Formula  Space group  Method  Result
HfPt4Zn2Ga  P4/mmm  r2SCAN  electrons per atom (filled shells, Hf 5d) 3.1; band centre from the Fermi level (filled shells, Hf 5d) -3.84 eV; electrons per atom (filled shells, Pt 5d) 9.1; band centre from the Fermi level (filled shells, Pt 5d) -3.93 eV; electrons per atom (filled shells, Zn 3d) 10; band centre from the Fermi level (filled shells, Zn 3d) -7.77 eV
TiCuGa  P63/mmc, no. 194  r2SCAN  electrons per atom (filled shells, Ga 4p) 2.8; band centre from the Fermi level (filled shells, Ga 4p) -3.01 eV
NiPt  P2/m, no. 10  r2SCAN  electrons per atom (filled shells, Ni 3d) 8.7; band centre from the Fermi level (filled shells, Ni 3d) -2.15 eV; electrons per atom (filled shells, Pt 5d) 9.0; band centre from the Fermi level (filled shells, Pt 5d) -3.63 eV
LaRh3Si7  R-3c, no. 167  r2SCAN  electrons per atom (filled shells, La 5d) 2.3; band centre from the Fermi level (filled shells, La 5d) -4.12 eV; electrons per atom (filled shells, La 4f) 0.2; band centre from the Fermi level (filled shells, La 4f) -2.79 eV; electrons per atom (filled shells, Rh 4d) 8.3; band centre from the Fermi level (filled shells, Rh 4d) -4.05 eV
C9H9CuNO2S  P-1, no. 2  r²SCAN+rVV10  electrons per atom (filled shells, N 2p) 3.2; band centre from the valence band top (filled shells, N 2p) -6.24 eV; electrons per atom (filled shells, H 1s) 0.7; band centre from the valence band top (filled shells, H 1s) -6.42 eV; electrons per atom (filled shells, Cu 3d) 9.3; band centre from the valence band top (filled shells, Cu 3d) -2.42 eV
SrCaAg2P2  P-3m1, no. 164  r2SCAN  electrons per atom (filled shells, Ag 4d) 9.8; band centre from the valence band top (filled shells, Ag 4d) -5.73 eV; electrons per atom (filled shells, P 3p) 4.7; band centre from the valence band top (filled shells, P 3p) -3.08 eV
LaCo2  P6/mmm, no. 191  r2SCAN  electrons per atom (filled shells, La 5d) 2.3; band centre from the Fermi level (filled shells, La 5d) -2.22 eV; electrons per atom (filled shells, La 4f) 0.2; band centre from the Fermi level (filled shells, La 4f) -1.64 eV; electrons per atom (filled shells, Co 3d) 7.8; band centre from the Fermi level (filled shells, Co 3d) -2.32 eV
ZnMnAsO6  P-31c  r²SCAN+U  electrons per atom (filled shells, As 4p) 1.1; band centre from the Fermi level (filled shells, As 4p) -5.66 eV; electrons per atom (filled shells, O 2p) 4.9; band centre from the Fermi level (filled shells, O 2p) -3.03 eV